{"formula": "Ga2Tl2S3Se", "sg": "R3m", "xc": "HSE06+D3(BJ)", "unit cell volume (hexagonal axes) [Å³]": 581.1, "number of formula units Z": 3}
{"formula": "AlPd2Sr2", "sg": "Fdd2", "xc": "r²SCAN", "volume of the conventional unit cell [Å³]": 986.4, "number of formula units Z": 8}
{"formula": "Sb8S9", "sg": "R-3m", "xc": "rev-vdW-DF2", "volume of the unit cell (hexagonal axes) [Å³]": 1280, "number of formula units Z": 3}
{"formula": "cubic perovskite MoBaO3", "sg": "Pm-3m", "xc": "GGA-PBEsol", "unit cell volume (Z = 1) [Å³]": 64.76}
{"formula": "Lu3Pt3In2Sn", "sg": "Amm2", "xc": "r²SCAN", "unit-cell volume [Å³]": 373.3, "number of atoms in the cell": 18}
{"formula": "antiperovskite InLa3N", "xc": "MACE-MPA-0 (machine-learned potential)", "cell volume V [Å³]": 133.9, "number of formula units Z": 1}
{"formula": "InMg2AgTe4", "sg": "I-42m", "xc": "r²SCAN+rVV10", "volume of the unit cell [Å³]": 534.7, "number of atoms in the cell": 16, "volume per atom [Å³]": 33.42}
{"formula": "Al2InTlRh8Sc4", "sg": "I4/mmm", "xc": "GGA-PBEsol", "unit cell volume [Å³]": 492.8, "number of formula units Z": 2}
{"formula": "L12 Ru3Nb", "sg": "Pm-3m", "xc": "LDA", "unit cell volume [Å³]": 56.09, "number of formula units Z": 1}
{"formula": "Ga2Ru4MnCr", "sg": "P4/mmm", "xc": "r²SCAN", "unit cell volume (8 atoms) [Å³]": 106.1}
{"formula": "BiAg3Se4", "sg": "I-42m", "xc": "GGA-PBEsol", "unit cell volume (Z = 2) [Å³]": 437.2}
{"formula": "ScAl4N5", "sg": "Immm", "xc": "LAK", "cell volume [Å³]": 180.3, "number of formula units Z": 2}
{"formula": "ordered AlP0.5Sb0.5", "sg": "R-3m", "xc": "LDA", "cell volume V (hexagonal axes, 12 atoms) [Å³]": 227.0}
{"formula": "PbSnSr4S6", "sg": "C2", "xc": "LDA", "unit cell volume (Z = 2) [Å³]": 608.0, "volume per atom [Å³]": 25.33}
{"formula": "sodium tetraiodoindate", "sg": "I-4", "xc": "r²SCAN", "cell volume V [Å³]": 596.1, "number of formula units Z": 2, "volume per atom [Å³]": 49.67}
{"formula": "NaI", "sg": "Fm-3m", "xc": "MACE-MPA-0 (machine-learned potential)", "unit-cell volume (8 atoms) [Å³]": 279.0}
{"formula": "In2AlN3", "sg": "Imm2", "xc": "GGA-PBE", "volume of the unit cell [Å³]": 169.9, "number of formula units Z": 2}
{"formula": "Al5CuTaW", "sg": "P4/mmm", "xc": "SevenNet-l3i5 (machine-learned potential)", "volume of the unit cell [Å³]": 120.4, "number of formula units Z": 1, "volume per atom [Å³]": 15.05}
{"formula": "hexagonal indium(III) nitride", "xc": "GGA-PBE", "conventional cell volume (Z = 2) [Å³]": 64.37}
{"formula": "Sn3ZnLa3", "sg": "C2/m", "xc": "r²SCAN", "unit cell volume (Z = 4) [Å³]": 821.8}
{"formula": "Ti2Si", "sg": "I4/mcm", "xc": "GGA-PBE", "unit cell volume (Z = 4) [Å³]": 187.2}
{"formula": "rocksalt strontia", "xc": "sX-LDA", "remark": "doubtful: the cell isn't fully relaxed", "volume of the conventional unit cell [Å³]": 129.9, "number of atoms in the cell": 8}
{"formula": "RuTi", "sg": "P4/nmm", "xc": "GGA-PBEsol", "volume of the unit cell (4 atoms) [Å³]": 58.11}
{"formula": "defect chalcopyrite mercury gallium telluride", "sg": "I-4", "xc": "r²SCAN+rVV10", "volume of the conventional unit cell (Z = 2) [Å³]": 445.5}
{"formula": "TlCr5Se8", "sg": "C2/m", "xc": "r²SCAN", "unit cell volume (28 atoms) [Å³]": 609.0}
{"formula": "HgRbCsF6", "sg": "P3m1", "xc": "r²SCAN", "cell volume [Å³]": 165.5, "number of atoms in the cell": 9, "volume per atom [Å³]": 18.39}
{"formula": "Ga2Ca5P4", "sg": "Cmce", "xc": "GGA-PBEsol", "unit cell volume (44 atoms) [Å³]": 1153}
{"formula": "AlB5N6", "sg": "P-6m2", "xc": "LDA", "conventional cell volume [Å³]": 115.4, "number of formula units Z": 1}
{"formula": "MgCs2BrCl3", "sg": "Immm", "xc": "MACE-MPA-0+D3(BJ) (machine-learned potential)", "unit cell volume (14 atoms) [Å³]": 462.5, "volume per atom [Å³]": 33.04}
{"formula": "Mg3Cd2HgTe6", "sg": "P3m1", "xc": "r²SCAN", "unit cell volume (Z = 1) [Å³]": 415.2}
{"formula": "KScC2N4", "sg": "Pbcn", "xc": "r²SCAN", "unit cell volume (Z = 4) [Å³]": 456.3}
{"formula": "CaBe2As2", "sg": "P-3m1", "xc": "r²SCAN", "cell volume V (Z = 1) [Å³]": 88.59, "volume per atom [Å³]": 17.72}